Simulation summary

compound, symmetry, functional, remark, result
tetragonal Zn2SrSb2, I4/mmm, r²SCAN+rVV10, -, volume of the unit cell (10 atoms) 258.5 Å³
tetragonal Zr2SnCaO6, P4/mmm, SevenNet-l3i5 (machine-learned potential), -, unit-cell volume 145.9 Å³; number of atoms in the cell 10
orthorhombic Bi2Se3, Pnma, DFT-PBEsol, -, unit cell volume 548.3 Å³; number of atoms in the cell 20
monoclinic LiNa2BO3, P21/m, DFT-r2SCAN, -, cell volume V (Z = 2) 151.9 Å³
monoclinic HfTe2Cl2, C2/m, DFT-PBEsol, -, volume of the conventional unit cell (Z = 4) 531.1 Å³
trigonal Al2InNP2, P3m1, PET-OMat-S (machine-learned potential), -, unit cell volume 226.2 Å³; number of formula units Z 2; volume per atom 18.85 Å³
monoclinic ordered Ta0.5Nb0.5WB, Pm, DFT-r2SCAN, -, unit-cell volume (6 atoms) 82.25 Å³
rhombohedral GaAgSSe, R3m, r²SCAN+D3(BJ), -, "unit cell volume (hexagonal axes, 24 atoms) 566.2 Å³; volume per atom 23.59 Å³"
monoclinic ThAg2Br8, C2/m, r²SCAN+rVV10, -, volume of the conventional unit cell (22 atoms) 753.3 Å³
trigonal Ta2Co4O9, P-3c1, r²SCAN+U+rVV10, -, conventional cell volume 325.5 Å³; number of atoms in the cell 30
rhombohedral RhCr2N, R3m, r²SCAN+rVV10, -, unit cell volume (hexagonal axes) 123.2 Å³; number of atoms in the cell 12
orthorhombic Ga3Cl7, Pna21, r²SCAN+rVV10, -, volume of the unit cell 1055 Å³; number of formula units Z 4
inverse spinel Fe2CuO4, Imma, r²SCAN+U, -, volume of the conventional unit cell (28 atoms) 297.1 Å³; volume per atom 10.61 Å³
Fe2TiO5, Cmcm, r²SCAN+U, -, volume of the conventional unit cell (Z = 4) 366.7 Å³; volume per atom 11.46 Å³
rhombohedral Co9HfLa2, R-3m, DFT-r2SCAN, -, volume of the unit cell (hexagonal axes) 531.7 Å³; number of atoms in the cell 36; volume per atom 14.77 Å³
MnSe, P63/mmc, SevenNet-l3i5 (machine-learned potential), not the ground state, unit-cell volume (4 atoms) 76.68 Å³
trigonal Al2SrC2, P-3m1, DFT (LDA), -, unit cell volume 68.22 Å³; number of formula units Z 1
TaCuGe, Pnma, DFT-r2SCAN, -, unit cell volume 174.7 Å³; number of formula units Z 4; volume per atom 14.56 Å³
Al3NPAs, Imm2, PET-OMAD-S (machine-learned potential), -, unit cell volume 205.0 Å³; number of formula units Z 2; volume per atom 17.08 Å³
monoclinic FeSeS, P21/c, PET-OMat-S (machine-learned potential), -, unit cell volume 180.9 Å³; number of atoms in the cell 12
monoclinic Mo3Nb2Se10, Cm, rVV10, -, conventional cell volume 653.6 Å³; number of formula units Z 2
Zr3Ti5Si8, Pm, PET-MAD-S 1.6 (machine-learned potential), -, unit cell volume 255.0 Å³; number of formula units Z 1
triclinic Sb3AsO6, P-1, r²SCAN+rVV10, -, unit cell volume (20 atoms) 341.2 Å³
monoclinic SnTiSSe3, Pm, PBE+D3(BJ), -, unit cell volume 137.4 Å³; number of formula units Z 1